Computed values

WO(P<sub>2</sub>O<sub>7</sub>) in C2/m, no. 12, hole carriers by r2SCAN with spin–orbit coupling (remark: The holes are so heavy that they may hop rather than move in bands, which the calculation assumes) → thermoelectric power (TEP) at 300 K with doping of 1e+18 per cubic centimetre 742 μV/K, thermoelectric power (TEP) at 300 K with doping of 1e+19 per cubic centimetre 544 μV/K, thermoelectric power (TEP) at 300 K with doping of 1e+20 per cubic centimetre 345 μV/K, thermoelectric power (TEP) at 300 K with doping of 1e+21 per cubic centimetre 136 μV/K
Cu<sub>3</sub>AsSeS<sub>3</sub> in Cm, no. 8, conduction electrons by HSE06 with spin–orbit coupling → thermoelectric power (TEP) at 300 K with doping of 1e+18 per cubic centimetre -367 μV/K, thermoelectric power (TEP) at 300 K with doping of 1e+19 per cubic centimetre -183 μV/K, thermoelectric power (TEP) at 300 K with doping of 1e+20 per cubic centimetre -80 μV/K, thermoelectric power (TEP) at 300 K with doping of 1e+21 per cubic centimetre -27 μV/K
Bi<sub>2</sub>O<sub>2</sub>(SO<sub>3</sub>) in P1, no. 1, conduction electrons by r2SCAN with spin–orbit coupling → thermoelectric power (TEP) at 300 K with doping of 1e+18 per cubic centimetre -469 μV/K, thermoelectric power (TEP) at 300 K with doping of 1e+19 per cubic centimetre -275 μV/K, thermoelectric power (TEP) at 300 K with doping of 1e+20 per cubic centimetre -112 μV/K, thermoelectric power (TEP) at 300 K with doping of 1e+21 per cubic centimetre -38 μV/K
ScCuGe in P-62m, no. 189, hole carriers by r2SCAN with spin–orbit coupling (remark: The undoped crystal's own electrons and holes change the coefficient by 10 μV/K or more up to 10²¹ per cm³ at 300 K, up to 10²¹ at 600 K and up to 10²¹ at 900 K, and the second set's often at heavier doping and lower temperature too. Those values, of which some even have their sign reversed, hang on the overlap, and on giving electrons and holes the same relaxation time. r2SCAN can close a real gap. HSE06 gives these bands no gap) → thermoelectric power (TEP) at 300 K with doping of 1e+18 per cubic centimetre -13 μV/K, thermoelectric power (TEP) at 300 K with doping of 1e+19 per cubic centimetre -13 μV/K, thermoelectric power (TEP) at 300 K with doping of 1e+20 per cubic centimetre -14 μV/K, thermoelectric power (TEP) at 300 K with doping of 1e+21 per cubic centimetre -5 μV/K
bertrandite (Be<sub>4</sub>Si<sub>2</sub>O<sub>7</sub>(OH)<sub>2</sub>), hole carriers by HSE06 with spin–orbit coupling → thermoelectric power (TEP) at 300 K with doping of 1e+18 per cubic centimetre 735 μV/K, thermoelectric power (TEP) at 300 K with doping of 1e+19 per cubic centimetre 536 μV/K, thermoelectric power (TEP) at 300 K with doping of 1e+20 per cubic centimetre 338 μV/K, thermoelectric power (TEP) at 300 K with doping of 1e+21 per cubic centimetre 141 μV/K
Cu(C<sub>4</sub>H<sub>4</sub>N<sub>2</sub>)(SCN) in P2<sub>1</sub>, no. 4, conduction electrons by r2SCAN with spin–orbit coupling (remark: The undoped crystal's own electrons and holes change the coefficient by 10 μV/K or more up to 10¹⁸ per cm³ at 900 K, and the second set's often at heavier doping and lower temperature too. Those values hang on the gap, and on giving electrons and holes the same relaxation time. r2SCAN usually makes a gap too narrow. HSE06 gives these bands a gap of 2.49 eV; The electrons are so heavy that they may hop rather than move in bands, which the calculation assumes) → thermoelectric power (TEP) at 300 K with doping of 1e+18 per cubic centimetre -755 μV/K, thermoelectric power (TEP) at 300 K with doping of 1e+19 per cubic centimetre -557 μV/K, thermoelectric power (TEP) at 300 K with doping of 1e+20 per cubic centimetre -359 μV/K, thermoelectric power (TEP) at 300 K with doping of 1e+21 per cubic centimetre -169 μV/K
Bi<sub>7</sub>Ta<sub>3</sub>O<sub>18</sub> in P1, no. 1, hole carriers by hybrid DFT (HSE06) (remark: The holes are so heavy that they may hop rather than move in bands, which the calculation assumes) → thermoelectric power (TEP) at 300 K with doping of 1e+18 per cubic centimetre 652 μV/K, thermoelectric power (TEP) at 300 K with doping of 1e+19 per cubic centimetre 454 μV/K, thermoelectric power (TEP) at 300 K with doping of 1e+20 per cubic centimetre 254 μV/K, thermoelectric power (TEP) at 300 K with doping of 1e+21 per cubic centimetre 38 μV/K
Ba(BF<sub>4</sub>)F in Pmn2<sub>1</sub>, no. 31, conduction electrons by HSE06 with spin–orbit coupling → thermoelectric power (TEP) at 300 K with doping of 1e+18 per cubic centimetre -425 μV/K, thermoelectric power (TEP) at 300 K with doping of 1e+19 per cubic centimetre -232 μV/K, thermoelectric power (TEP) at 300 K with doping of 1e+20 per cubic centimetre -79 μV/K
Ba<sub>3</sub>Sr<sub>3</sub>Sb<sub>2</sub>N<sub>2</sub> in P6<sub>3</sub>/mmc, no. 194, conduction electrons by HSE06 with spin–orbit coupling → thermoelectric power (TEP) at 300 K with doping of 1e+18 per cubic centimetre -456 μV/K, thermoelectric power (TEP) at 300 K with doping of 1e+19 per cubic centimetre -264 μV/K, thermoelectric power (TEP) at 300 K with doping of 1e+20 per cubic centimetre -107 μV/K
ScInSe<sub>2</sub> in R3m, no. 160, conduction electrons by HSE06 with spin–orbit coupling → thermoelectric power (TEP) at 300 K with doping of 1e+18 per cubic centimetre -513 μV/K, thermoelectric power (TEP) at 300 K with doping of 1e+19 per cubic centimetre -318 μV/K, thermoelectric power (TEP) at 300 K with doping of 1e+20 per cubic centimetre -141 μV/K, thermoelectric power (TEP) at 300 K with doping of 1e+21 per cubic centimetre -56 μV/K
CuSnAsS4 in Imma, electrons by HSE06 with spin–orbit coupling → thermoelectric power (TEP) at 300 K with doping of 1e+18 per cubic centimetre -320 μV/K, thermoelectric power (TEP) at 300 K with doping of 1e+19 per cubic centimetre -169 μV/K, thermoelectric power (TEP) at 300 K with doping of 1e+20 per cubic centimetre -88 μV/K
LaAuSb<sub>2</sub> in P4/nmm, no. 129, conduction electrons by HSE06 with spin–orbit coupling → thermoelectric power (TEP) at 300 K with doping of 1e+21 per cubic centimetre -2 μV/K
SrCaTe<sub>2</sub> in R-3m, no. 166, hole carriers by HSE06 with spin–orbit coupling → thermoelectric power (TEP) at 300 K with doping of 1e+18 per cubic centimetre 450 μV/K, thermoelectric power (TEP) at 300 K with doping of 1e+19 per cubic centimetre 257 μV/K, thermoelectric power (TEP) at 300 K with doping of 1e+20 per cubic centimetre 96 μV/K, thermoelectric power (TEP) at 300 K with doping of 1e+21 per cubic centimetre 25 μV/K
Mo<sub>2</sub>Se<sub>3</sub>S in P-6m2, no. 187, hole carriers by r2SCAN with spin–orbit coupling (remark: The undoped crystal's own electrons and holes change the coefficient by 10 μV/K or more up to 10¹⁹ per cm³ at 600 K and up to 10¹⁹ at 900 K, and the second set's often at heavier doping and lower temperature too. Those values, of which some even have their sign reversed, hang on the gap, and on giving electrons and holes the same relaxation time. r2SCAN usually makes a gap too narrow) → thermoelectric power (TEP) at 300 K with doping of 1e+18 per cubic centimetre 477 μV/K, thermoelectric power (TEP) at 300 K with doping of 1e+19 per cubic centimetre 282 μV/K, thermoelectric power (TEP) at 300 K with doping of 1e+20 per cubic centimetre 123 μV/K, thermoelectric power (TEP) at 300 K with doping of 1e+21 per cubic centimetre 48 μV/K
Ag3SF in R3, holes by HSE06 with spin–orbit coupling → thermoelectric power (TEP) at 300 K with doping of 1e+18 per cubic centimetre 637 μV/K, thermoelectric power (TEP) at 300 K with doping of 1e+19 per cubic centimetre 439 μV/K, thermoelectric power (TEP) at 300 K with doping of 1e+20 per cubic centimetre 245 μV/K, thermoelectric power (TEP) at 300 K with doping of 1e+21 per cubic centimetre 95 μV/K
BaYAgSe<sub>3</sub> in Cmcm, no. 63, conduction electrons by r2SCAN with spin–orbit coupling → thermoelectric power (TEP) at 300 K with doping of 1e+18 per cubic centimetre -457 μV/K, thermoelectric power (TEP) at 300 K with doping of 1e+19 per cubic centimetre -263 μV/K, thermoelectric power (TEP) at 300 K with doping of 1e+20 per cubic centimetre -100 μV/K, thermoelectric power (TEP) at 300 K with doping of 1e+21 per cubic centimetre -27 μV/K
alpha-mercurous molybdate, hole carriers by r2SCAN with spin–orbit coupling → thermoelectric power (TEP) at 300 K with doping of 1e+18 per cubic centimetre 510 μV/K, thermoelectric power (TEP) at 300 K with doping of 1e+19 per cubic centimetre 315 μV/K, thermoelectric power (TEP) at 300 K with doping of 1e+20 per cubic centimetre 146 μV/K, thermoelectric power (TEP) at 300 K with doping of 1e+21 per cubic centimetre 68 μV/K
Sr<sub>2</sub>Sc<sub>2</sub>(B<sub>2</sub>O<sub>5</sub>)(BO<sub>3</sub>)<sub>2</sub> in P-1, no. 2, hole carriers by r2SCAN with spin–orbit coupling → thermoelectric power (TEP) at 300 K with doping of 1e+18 per cubic centimetre 681 μV/K, thermoelectric power (TEP) at 300 K with doping of 1e+19 per cubic centimetre 483 μV/K, thermoelectric power (TEP) at 300 K with doping of 1e+20 per cubic centimetre 288 μV/K, thermoelectric power (TEP) at 300 K with doping of 1e+21 per cubic centimetre 108 μV/K
β-bismuth tetratitanate, conduction electrons by r2SCAN with spin–orbit coupling → thermoelectric power (TEP) at 300 K with doping of 1e+18 per cubic centimetre -611 μV/K, thermoelectric power (TEP) at 300 K with doping of 1e+19 per cubic centimetre -414 μV/K, thermoelectric power (TEP) at 300 K with doping of 1e+20 per cubic centimetre -226 μV/K, thermoelectric power (TEP) at 300 K with doping of 1e+21 per cubic centimetre -81 μV/K
La3CuSnSe7 in P6_3, #173, electron transport by r2SCAN with spin–orbit coupling → thermoelectric power (TEP) at 300 K with doping of 1e+18 per cubic centimetre -524 μV/K, thermoelectric power (TEP) at 300 K with doping of 1e+19 per cubic centimetre -328 μV/K, thermoelectric power (TEP) at 300 K with doping of 1e+20 per cubic centimetre -154 μV/K, thermoelectric power (TEP) at 300 K with doping of 1e+21 per cubic centimetre -31 μV/K
Sr2Al2GeO7 in P21, electrons by r2SCAN with spin–orbit coupling → thermoelectric power (TEP) at 300 K with doping of 1e+18 per cubic centimetre -390 μV/K, thermoelectric power (TEP) at 300 K with doping of 1e+19 per cubic centimetre -200 μV/K, thermoelectric power (TEP) at 300 K with doping of 1e+20 per cubic centimetre -62 μV/K
BiNbO4 in C2/c, electrons by HSE06 with spin–orbit coupling → thermoelectric power (TEP) at 300 K with doping of 1e+18 per cubic centimetre -661 μV/K, thermoelectric power (TEP) at 300 K with doping of 1e+19 per cubic centimetre -463 μV/K, thermoelectric power (TEP) at 300 K with doping of 1e+20 per cubic centimetre -270 μV/K, thermoelectric power (TEP) at 300 K with doping of 1e+21 per cubic centimetre -107 μV/K
Cu<sub>2</sub>BeSnTe<sub>4</sub> in I-4, no. 82, hole carriers by r2SCAN with spin–orbit coupling (remark: The undoped crystal's own electrons and holes change the coefficient by 10 μV/K or more up to 10¹⁸ per cm³ at 300 K, up to 10¹⁹ at 600 K and up to 10²⁰ at 900 K, and the second set's often at heavier doping and lower temperature too. Those values, of which some even have their sign reversed, hang on the gap, and on giving electrons and holes the same relaxation time. r2SCAN usually makes a gap too narrow. HSE06 gives these bands a gap of 0.57 eV) → thermoelectric power (TEP) at 300 K with doping of 1e+18 per cubic centimetre 99 μV/K, thermoelectric power (TEP) at 300 K with doping of 1e+19 per cubic centimetre 222 μV/K, thermoelectric power (TEP) at 300 K with doping of 1e+20 per cubic centimetre 95 μV/K, thermoelectric power (TEP) at 300 K with doping of 1e+21 per cubic centimetre 35 μV/K
lithium peroxide in P-6m2, no. 187, hole carriers by HSE06 with spin–orbit coupling → thermoelectric power (TEP) at 300 K with doping of 1e+18 per cubic centimetre 673 μV/K, thermoelectric power (TEP) at 300 K with doping of 1e+19 per cubic centimetre 476 μV/K, thermoelectric power (TEP) at 300 K with doping of 1e+20 per cubic centimetre 284 μV/K, thermoelectric power (TEP) at 300 K with doping of 1e+21 per cubic centimetre 117 μV/K